Calculated properties

NiCu (P4/nmm, no. 129) was studied in DFT-PBEsol, where its magnetic moment equals 0.35 μB/formula unit.

Within DFT-PBEsol, Y2CoRuGa (Imm2, no. 44) is found to have a net magnetic moment per formula unit of 0.00 μB.

Within DFT-r2SCAN, Co5RhIr4 (P-1) is found to have a net magnetic moment per formula unit of 0.00 μB.

VPt3 (Pm-3m, no. 221) was studied in r²SCAN+SOC (remark: doubtful), where its magnetic moment equals 1.34 μB per formula unit.

Within vdW-DF3-opt2, Pd5BiSe2 (I4/mmm, no. 139) is found to have a total magnetic moment per formula unit of 0.00 μB.

Hf3Ti2Ga3 (P63/mcm, no. 193) was studied in DFT-r2SCAN (remark: the magnetic order is undecided), where its magnetic moment per formula unit equals 1.66 μB.

Within DFT-r2SCAN, Ba2YO4 (I4/mmm) is found to have a total magnetic moment per formula unit of 1.00 μB.

MgGeTa2Mo2O12 (Cmmm) was studied in r²SCAN+rVV10, where its total spin moment per formula unit equals 0.00 μB.

Ag3Sn2Ge3P6 (I-43m, no. 217) was studied in DFT-r2SCAN, where its magnetic moment equals 0.00 μB/formula unit.

Ca6RuO8 (Fm-3m, no. 225) was studied in DFT-r2SCAN, where its magnetic moment per formula unit equals 0.00 μB.

Within vdW-DF-cx, Ni3Ir2Co5 (P3m1, no. 156) (remark: another spin order may be lower) is found to have a net moment of 10.46 μB per formula unit.

Within DFT-PBE, MnAl2TiO6 (R3, no. 146) (remark: other calculations of this phase find no net moment) is found to have a total spin moment of 5.0 μB/formula unit.

CsDyO2 (P63/mmc, no. 194) was studied in r²SCAN+rVV10 (remark: 4f moments left out), where its total magnetic moment equals 0.00 μB per formula unit.

BaZn15S16 (Pm) was studied in r²SCANh, where its net moment per formula unit equals 0.00 μB.

Within DFT-r2SCAN, V4Rh3Ir (Pmc21, no. 26) is found to have a net moment of 0.00 μB/formula unit.

Within HSE06+D3, thallium antimony disulfide (C2/c, no. 15) is found to have a total spin moment of 0.00 μB/formula unit.

Within DFT-r2SCAN, RaGe7N10 (Pc, no. 7) is found to have a net magnetic moment per formula unit of 0.00 μB.

Within DFT-r2SCAN, KCuH2 (I-42d) is found to have a total spin moment of 0.00 μB/formula unit.

Within DFT-PBE, CuCo2Pd (P4mm) (remark: another spin order may be lower) is found to have a net moment per formula unit of 3.62 μB.

URhIn (P-62m, no. 189) was studied in DFT-r2SCAN, where its magnetic moment per formula unit equals 0.00 μB.

Within PBE+U, Pb2HfVO6 (P4mm, no. 99) is found to have a net moment of 0.00 μB/formula unit.

manganese(IV) oxide (P42nm, no. 102) was studied in PBE0, where its net moment per formula unit equals 0.00 μB.

Within r²SCAN+rVV10, Tb4P3S (I4/mmm, no. 139) (remark: 4f moments left out) is found to have a magnetic moment of 0.00 μB per formula unit.

Within DFT-r2SCAN, W3I7 (P21/c, no. 14) is found to have a magnetic moment of 0.00 μB per formula unit.

Within DFT-r2SCAN, PbGeO3 (Pm-3m) is found to have a net moment of 0.00 μB per formula unit.

Within r²SCAN+rVV10, Cs2CdSn (Cmcm, no. 63) is found to have a net magnetic moment of 0.00 μB/formula unit.

Ti4Al3C6 (P63/mmc, no. 194) was studied in r²SCANh, where its magnetic moment per formula unit equals 0.00 μB.

NiGeO2 (Pnma, no. 62) was studied in DFT-HSE06, where its net magnetic moment per formula unit equals 0.00 μB.

RhTeI (P3m1) was studied in rev-vdW-DF2, where its magnetic moment per formula unit equals 0.00 μB.

Within DFT-r2SCAN, BiMg30O32 (P4/mmm, no. 123) (remark: the magnetic order is undecided) is found to have a total spin moment of 1.00 μB per formula unit.

Within DFT-PBEsol, BaFe2O6 (P-31m, no. 162) (remark: not the ground state) is found to have a magnetic moment per formula unit of 5.93 μB.

Sr2YCu2NbO8 (P4/mmm, no. 123) was studied in DFT-r2SCAN, where its total spin moment per formula unit equals 0.00 μB.